DFT results

Calculations on electrons in ZrO2 (Pca21) with PBEsol on HSE06 bands + spin-orbit coupling yield a drift mobility μ_d at T = 300 K of 5.4 cm²/Vs, a 300 K thermoelectric weighted mobility (μ_W) of 89 cm²/Vs, a D(300 K) of 0.14 cm²/s, a momentum relaxation time at 300 K of 7.6 fs, a relative contribution of the acoustic branches to electrical resistivity (nearest 5%) of 10 and a conductivity effective mass at 300 K of 2.5 m0.